Computed values

Formula	Space group	Case	Theory	Result
CaLaIrNi	Amm2, #38	-	PET-OMat-S (machine-learned potential)	wavenumber of the lowest-lying optical phonon at the Brillouin zone centre (negative if imaginary) 80.12 cm^-1
LaTiGe₃	P6₃/mmc, #194	-	r2SCAN	E_f -0.78 eV atom⁻¹
TiAgCuAl	F-43m	on the lattice of ScAgCuAl	r2SCAN	average nearest-neighbor distance 2.762 Å; ⟨d⟩ from the Ti site to its 8 NNs 2.762 Å
MgGe₃N₄	P2₁2₁2₁, #19	-	Meep, on r²SCAN+rVV10 with the gap of HSE06	extinction ratio of the wire grid at 193 nm 36.9 dB; WGP transmittance at 193 nm 23 %